Calculated properties

crystal & space group & theory & volume of the unit cell [Å³] & number of formula units Z & volume per atom [Å³] \\
\hline
W3VS5Se3 & No. 156 & rev-vdW-DF2 & 225.0 & 1 & 18.75 \\
NbWSnP & No. 44 & PBEsol & 139.3 & 2 & 17.41 \\